{"formula": "Mg3Y3CuGe2", "sg": "P-62m", "case": "neutral Y vacancy, 27-atom cell, from the pure elements", "xc": "r2SCAN+D3(BJ)-ATM", "formation energy E_f [eV]": 3.3}
{"formula": "CaNiO3", "sg": "R-3c", "xc": "r2SCAN+U", "total magnetic moment per atom [μB/atom]": 0.0}
{"formula": "Au4Ge3SnSr2", "sg": "P-4m2", "xc": "r²SCAN", "interband ε_2 at 3 eV": 11, "interband ε_2 at 5 eV": 6.3}
{"formula": "AuSn", "sg": "P2_1/m", "xc": "r²SCAN", "remark": "without LO-TO splitting", "highest-frequency Γ mode without LO–TO splitting [cm-1]": 138}
{"formula": "F6Na2Ti", "sg": "P-31m", "case": "point defect V_F^0, supercell size: 27 atoms", "xc": "PBEsol", "total spin moment m_s of the cell [Bohr magnetons]": 1, "largest single-site spin moment (m_max) [Bohr magnetons]": 0.393}
{"formula": "Br6PdPt", "sg": "R-3", "xc": "HSE06", "remark": "doubtful: a missing or small moment may come from starting with too little spin, or none", "lowest optical phonon frequency at Γ (imaginary shown as negative) [cm-1]": -39.25}
{"formula": "Ga3LaZn4", "sg": "P4/mmm", "xc": "r²SCAN", "5d orbital population per La atom (occupied states)": 2.4, "mean energy of the filled lanthanum 5d states measured from the Fermi level [eV]": -2.37, "4f orbital population per La atom (occupied states)": 0.2, "mean energy of the filled lanthanum 4f states measured from the Fermi level [eV]": -1.49, "3d orbital population per Zn atom (occupied states)": 9.9, "mean energy of the filled zinc 3d states measured from the Fermi level [eV]": -7.51}
{"formula": "YBiS3", "sg": "P21/m", "case": "no spin", "xc": "r2SCAN+rVV10", "volumetric mass density [g/cm^3]": 5.50, "cohesive energy E_c [eV/atom]": 4.61}
{"formula": "Si3Ti3V2 (0001) surface", "sg": "P6_3/mcm", "xc": "r²SCAN", "surface formation energy [J/m²]": 2.3}
{"formula": "Co3InN", "sg": "Pm-3m", "xc": "HSE12s", "total magnetic moment per atom [μB/atom]": 0.7}
{"formula": "TaNb2Sn", "sg": "P-4m2", "xc": "r²SCAN", "rigidity modulus [GPa]": 39, "Young's modulus of elasticity [GPa]": 109}
{"formula": "O8PbSe2U", "sg": "Pmc2_1", "case": "point defect Cl_O, 4c lattice site at (0.35, 0.35, 0.61) in reduced coordinates", "xc": "r2SCAN with HSE06 band edges", "unpaired electron number in the q = +1 state": 0.00, "unpaired electron number in the q = 0 state": 1}
{"formula": "Na3GaF6", "sg": "P21/c", "xc": "r²SCAN", "per-axis rms displacement of Na atoms from equilibrium at 0 K [Å]": 0.067, "per-axis rms displacement of Ga atoms from equilibrium at 0 K [Å]": 0.039, "per-axis rms displacement of F atoms from equilibrium at 0 K [Å]": 0.067}
{"formula": "Ge5Ta2Ti4", "sg": "Ibam", "xc": "r²SCAN", "DOS at E_F [per eV per atom]": 0.52}
{"formula": "Bi11GdGe12Te36", "sg": "C2", "xc": "r2SCAN+rVV10", "remark": "the magnetic order is undecided", "largest atomic magnetic moment [Bohr magnetons]": 7.03}
{"formula": "BiBr4La3O4", "sg": "Pmm2", "xc": "r2SCAN+rVV10", "elastic constant C11 [GPa]": 133, "elastic constant C12 [GPa]": 53.0, "elastic constant C13 [GPa]": 39.0, "elastic constant C22 [GPa]": 131, "elastic constant C23 [GPa]": 38.3, "elastic constant C33 [GPa]": 40.8}
{"formula": "Ta2WZr", "sg": "P4/mmm", "xc": "r²SCAN", "V_zz(Zr) [×10²¹ V/m²]": -3.18, "EFG asymmetry (Zr)": 0.00, "absolute value of eQV_zz/h at the zirconium nucleus [MHz]": 13.5, "highest Zr NQR frequency [MHz]": 4.05, "V_zz(Ta) [×10²¹ V/m²]": 7.21, "EFG asymmetry (Ta)": 0.00}
{"formula": "AsPt4Si2Sr2", "sg": "I-4m2", "xc": "r²SCAN", "average net Bader charge per Sr atom [e]": 1.43, "average net Bader charge per Pt atom [e]": -1.08, "average net Bader charge per Si atom [e]": 0.84, "average net Bader charge per As atom [e]": -0.22}
{"formula": "AuO4S", "sg": "C2/c", "xc": "r2SCAN shifted to the HSE06 gap", "theoretical offset of the absorption onset above the band gap [eV]": 0.07, "threshold energy for direct absorption of 10 per micrometer [eV]": 2.48, "589 nm absorption coefficient due to k-conserving transitions [per μm]": 0.00, "ideal solar cell efficiency for a 0.5 μm thick absorber with direct absorption only [%]": 6.0}
{"formula": "NRe", "sg": "P-3m1", "xc": "r²SCAN", "mean atomic volume [A^3/atom]": 10}
{"formula": "amorphous Ge27Sb7Se56Te10", "xc": "r²SCAN", "remark": "a learned potential made the glass", "static relative permittivity": 11.498}
{"formula": "AgAu5Zn6", "sg": "Immm", "xc": "r²SCAN", "remark": "metallic, and in good metals electrons carry most of the heat", "bulk modulus divided by modulus of rigidity": 5.69, "speed of sound (longitudinal) [km/s]": 3.46, "shear sound velocity [km/s]": 1.31, "mean sound speed [km/s]": 1.48, "θ_D [K]": 177, "glass limit of κ_lat [W m⁻¹ K⁻¹]": 0.54}
{"formula": "B2S3", "sg": "Cc", "xc": "r²SCAN", "formation energy [eV/atom]": -0.4, "measured": "B2S3 (phase not stated): formation enthalpy -240.6 kJ/mol (298 K)"}
{"formula": "Bi2O2(C4O4)", "sg": "C2/m", "xc": "r2SCAN and r2SCAN+rVV10", "static k value": 15}